r²SCAN+rVV10 shifted to the HSE06 gap predicts that Ba2MgAs2 [Cmc21] has a calculated absorption threshold measured from the band-gap energy of 0.20 eV, a threshold energy for direct absorption of 10 per micrometer of 2.30 eV, a linear absorption coefficient (direct transitions, 589 nm) of 4.7 per μm and a limiting efficiency of a 0.5-micrometre-thick solar cell based on the direct absorption spectrum of 24.9 %.

r²SCAN shifted to the HSE06 gap with spin–orbit coupling gives orthorhombic Sr3CaTe4 [Cmmm, #65] a calculated absorption threshold measured from the band-gap energy of 0.83 eV, a threshold energy for direct absorption of 10 per micrometer of 3.31 eV, a linear absorption coefficient (direct transitions, 589 nm) of 0.00 per μm and a limiting efficiency of a 0.5-micrometre-thick solar cell based on the direct absorption spectrum of 3.8 %.

r²SCAN+rVV10 shifted to the HSE06 gap gives rhombohedral Bi2GeSe4 [R-3m, #166] a calculated absorption threshold measured from the band-gap energy of 0.43 eV, a threshold energy for direct absorption of 10 per micrometer of 1.67 eV, a linear absorption coefficient (direct transitions, 589 nm) of 40 per μm and a limiting efficiency of a 0.5-micrometre-thick solar cell based on the direct absorption spectrum of 21.0 %.

r²SCAN+rVV10 shifted to the HSE06 gap predicts that triclinic PtSBr2 [P-1, #2] has a calculated absorption threshold measured from the band-gap energy of 0.08 eV, a threshold energy for direct absorption of 10 per micrometer of 2.80 eV, a linear absorption coefficient (direct transitions, 589 nm) of 0.00 per μm and a limiting efficiency of a 0.5-micrometre-thick solar cell based on the direct absorption spectrum of 14.0 %.

r²SCAN+U shifted to the HSE06 gap gives Tl2NiCrF6 [I4/mmm] a calculated absorption threshold measured from the band-gap energy of 0.39 eV, a threshold energy for direct absorption of 10 per micrometer of 2.90 eV, a linear absorption coefficient (direct transitions, 589 nm) of 0.00 per μm and a limiting efficiency of a 0.5-micrometre-thick solar cell based on the direct absorption spectrum of 6.5 %.

r²SCAN+rVV10 shifted to the HSE06 gap predicts that Ge3As2P [C2/m] has a calculated absorption threshold measured from the band-gap energy of 0.40 eV, a threshold energy for direct absorption of 10 per micrometer of 2.30 eV, a linear absorption coefficient (direct transitions, 589 nm) of 7.6 per μm and a limiting efficiency of a 0.5-micrometre-thick solar cell based on the direct absorption spectrum of 23.6 %.

r²SCAN+rVV10 shifted to the HSE06 gap gives C6H5AsN2S2 [P-1] a calculated absorption threshold measured from the band-gap energy of 0.08 eV, a threshold energy for direct absorption of 10 per micrometer of 2.55 eV, a linear absorption coefficient (direct transitions, 589 nm) of 0.00 per μm and a limiting efficiency of a 0.5-micrometre-thick solar cell based on the direct absorption spectrum of 16.4 %.

r²SCAN shifted to the HSE06 gap gives tetragonal CaAgP [P4/nmm, #129] a calculated absorption threshold measured from the band-gap energy of 0.09 eV, a threshold energy for direct absorption of 10 per micrometer of 2.31 eV, a linear absorption coefficient (direct transitions, 589 nm) of 7.7 per μm and a limiting efficiency of a 0.5-micrometre-thick solar cell based on the direct absorption spectrum of 25.5 %.

r²SCAN+rVV10 shifted to the HSE06 gap predicts that C7H6N2S3 [P21/c] has a calculated absorption threshold measured from the band-gap energy of 0.17 eV, a threshold energy for direct absorption of 10 per micrometer of 2.48 eV, a linear absorption coefficient (direct transitions, 589 nm) of 0.00 per μm and a limiting efficiency of a 0.5-micrometre-thick solar cell based on the direct absorption spectrum of 12.6 %.

r²SCAN+rVV10 shifted to the HSE06 gap predicts that MgHgSe2 [Pna21] has a calculated absorption threshold measured from the band-gap energy of 0.05 eV, a threshold energy for direct absorption of 10 per micrometer of 2.87 eV, a linear absorption coefficient (direct transitions, 589 nm) of 4.7 per μm and a limiting efficiency of a 0.5-micrometre-thick solar cell based on the direct absorption spectrum of 26.3 %.

r²SCAN shifted to the HSE06 gap with spin–orbit coupling gives monoclinic RbK3Ag2Bi2 [Pm, #6] a calculated absorption threshold measured from the band-gap energy of 0.35 eV, a threshold energy for direct absorption of 10 per micrometer of 1.80 eV, a linear absorption coefficient (direct transitions, 589 nm) of 29 per μm and a limiting efficiency of a 0.5-micrometre-thick solar cell based on the direct absorption spectrum of 23.0 %.